Crystal; Space group; Theory; Result
V4Mo2Ge3C3; C2/c; r²SCAN; "E_above_hull 64 meV/atom; E_coh 5.75 eV per atom; DOS at the Fermi level 0.66 per eV per atom; γ_bare 18.8 mJ/(mol K²); volumetric mass density 7.35 g/cc"
MoFe₂AlN; P4/mmm, No. 123; PBEsol+DMFT; linear specific heat coefficient γ 66.25 mJ/(mol K²)
EuYbPd₂Pb₄; Amm2, No. 38; r²SCAN; "E_above_hull 20 meV/atom; E_coh 3.53 eV per atom; DOS at the Fermi level 0.53 per eV per atom; γ_bare 10.00 mJ/(mol K²); volumetric mass density 11.2 g/cc; formation energy with SOC -0.567 eV per atom"
Rb₆TcP₄; P6₃mc, No. 186; r²SCAN+rVV10; "E_above_hull 0.0 meV/atom; E_coh 2.81 eV per atom; DOS at the Fermi level 0.36 per eV per atom; γ_bare 9.2 mJ/(mol K²); volumetric mass density 3.22 g/cc"